Calculated properties

Compound, Symmetry, Case, Method, Result
CsInNpF6, P312, -, r²SCAN+U, average volume per atom 25 Å³/atom
4H-ZnS, P63mc, interstitial Si, the study of a defect in DD-RSH-CAM (with r²SCAN's lattice and size correction), donor level below the CBM (DD-RSH-CAM) 1.62 eV; defect acceptor level above the VBM (DD-RSH-CAM) 3.33 eV; deepest defect level from the nearest band edge (DD-RSH-CAM) 1.62 eV
Al₄PtCoRh₂, "R3̄m, rhombohedral", "(0001) biaxial strain, ε_∥ = +2%, ε_⊥ = 0", MACE-MPA-0 (machine-learned potential), energy relative to the unstrained structure 14.10 meV atom⁻¹; mean in-plane stress (negative in compression) 7.953 GPa
BaMgBe4, P6/mmm, spin-orbit: if heavy, r2SCAN meta-GGA, "logarithmic average phonon frequency ω_log in r2SCAN, including any spin-orbit correction 16.5 meV; clean-limit λ_L (r2SCAN, SOC-corrected where applicable) 57 nm; clean-limit coherence length (r2SCAN, with any SOC correction) 263 nm; relative spread of the superconducting gap over the Fermi surface (r2SCAN, with any SOC correction) 70 %; λ⟨ω²⟩ (r2SCAN, with any SOC correction) 516 meV²; clean-limit depairing current density 12 MA/cm²"